rigid-ion Morse (force field) run on Li6MgO4 (P63mc) finished: volume of the conventional unit cell (22 atoms) = 200.8 Å³
HSEsol run on SnTa₄C₂P (#187) finished: unit cell volume = 113.7 Å³, number of atoms in the cell = 8
rev-vdW-DF2 run on Bi₄SnS₇ (#164) finished: volume of the conventional unit cell (Z = 1) = 310.1 Å³
PBEsol run on IrRhCo2 (Cm) finished: cell volume V = 97.23 Å³, number of formula units Z = 2
PW91 run on TlAuGe (#186) finished: unit cell volume (6 atoms) = 144.7 Å³, volume per atom = 24.12 Å³
SevenNet-l3i5 (machine-learned potential) run on VNb5N6 (R32) finished: conventional cell volume (hexagonal axes) = 391.2 Å³, number of atoms in the cell = 36
PBEsol run on Zn₂Au₂LaMg (#164) finished: unit-cell volume = 119.4 Å³, number of formula units Z = 1
PBE run on TaPb₂ScO₆ (#38) finished: unit cell volume = 284.8 Å³, number of atoms in the cell = 20
LAK run on rock salt lead monoselenide finished: unit cell volume (8 atoms) = 253.2 Å³, volume per atom = 31.66 Å³
r2SCAN+rVV10 run on W₂TeSeS₂ (#8) finished: cell volume V = 249.0 Å³, number of formula units Z = 2
r2SCAN+U run on Mn₇Li₁₇SeO₂₅ (#8) finished: conventional cell volume = 827.0 Å³, number of formula units Z = 2
r2SCAN run on ThCr2Si2-type Co₂RbSe₂ finished: unit cell volume (10 atoms) = 219.6 Å³
SCAN+rVV10 run on wurtzite HgTe (P63mc) finished: conventional cell volume (Z = 2) = 135.3 Å³
r2SCAN+rVV10 run on Ti₃HfBa₄O₁₂ (#107) finished: cell volume = 526.4 Å³, number of formula units Z = 2, volume per atom = 13.16 Å³
PBEsol run on KNa2CdH5 (Immm) finished: unit-cell volume = 259.4 Å³, number of atoms in the cell = 18
PBEsol run on FeCoPdNi (Pmmm) finished: cell volume V (4 atoms) = 47.13 Å³, volume per atom = 11.78 Å³